DFT results

| Compound | Symmetry | Case | Functional | Remark | Result |
|---|---|---|---|---|---|
| manganese distannide | Pnnm, no. 58 | - | PET-OMat-S (machine-learned potential) | not the ground state; without LO-TO splitting | highest zone-center phonon frequency 239 cm-1 |
| Ag2CdSnSe4 | I-42m | - | r²SCAN+SOC | The undoped crystal's own electrons and holes change the coefficient by 10 μV/K or more up to 10¹⁸ per cm³ at 300 K, up to 10¹⁹ at 600 K and up to 10²⁰ at 900 K, and the second set's often at heavier doping and lower temperature too. Those values, of which some even have their sign reversed, hang on the gap, and on giving electrons and holes the same relaxation time. r2SCAN usually makes a gap too narrow. HSE06 gives these bands a gap of 0.65 eV | undoped conductivity over relaxation time (a, 300 K) 0.089 ×10¹⁸ per Ω m s; undoped conductivity over relaxation time (a, 600 K) 0.73 ×10¹⁸ per Ω m s; undoped conductivity over relaxation time (a, 900 K) 1.9 ×10¹⁸ per Ω m s; undoped conductivity over relaxation time (c, 300 K) 0.058 ×10¹⁸ per Ω m s; undoped conductivity over relaxation time (c, 600 K) 0.55 ×10¹⁸ per Ω m s; undoped conductivity over relaxation time (c, 900 K) 1.5 ×10¹⁸ per Ω m s |
| Zn₇S₃Te₄ | Imm2, no. 44 | neutral V(S) (site 2 of 2), 28-atom supercell, referenced to the pure elements | r²SCAN+D4 | - | formation energy 3.84 eV |
| Ag₂Sc₂SnS₆ | C2/m, no. 12 | - | r2SCAN meta-GGA | - | volume 21.4 Å³/atom |